- trigonal CGe13Si2 in P3m1, no. 156: PET-MAD-S 1.6 (machine-learned potential) volume of the conventional unit cell (Z = 1) 338.3 Å³, volume per atom 21.14 Å³
- orthorhombic CsYBeTe3 in Cmcm, no. 63: r2SCAN+rVV10 volume of the conventional unit cell (24 atoms) 831.4 Å³
- orthorhombic RaAu in Pnma, no. 62: DFT (r2SCAN) volume of the conventional unit cell (Z = 4) 289.4 Å³
- chalcopyrite CuInS2 in I-42d: DFT (PBEsol) volume of the conventional unit cell 332.5 Å³, number of formula units Z 4
- monoclinic RbUTiO5 in C2/c, no. 15: r2SCAN+U volume of the conventional unit cell 545.6 Å³, number of atoms in the cell 32
- monoclinic ordered LaBr2.5Cl0.5 in Pm, no. 6: r2SCAN+rVV10 volume of the conventional unit cell 241.2 Å³, number of atoms in the cell 8
- orthorhombic CaMg2CdTe3Se in Immm, no. 71: DFT (PBEsol) volume of the conventional unit cell (16 atoms) 422.5 Å³
- monoclinic SnGe2Si5C4 in Pm, no. 6: DFT (PBEsol) volume of the conventional unit cell 171.2 Å³, number of formula units Z 1
- TlBiSnS4 in Pmma: DFT (r2SCAN) volume of the conventional unit cell 414.0 Å³, number of atoms in the cell 14
- orthorhombic SrIn2O4 in Pnma, no. 62: r2SCAN+rVV10 volume of the conventional unit cell (Z = 4) 368.3 Å³
- rhombohedral Ba2BiBr in R-3m, no. 166: SCAN+rVV10 volume of the conventional unit cell (hexagonal axes) 506.0 Å³, number of atoms in the cell 12
- cubic RuSi2 in Fm-3m, no. 225: DFT (r2SCAN) volume of the conventional unit cell (12 atoms) 179.7 Å³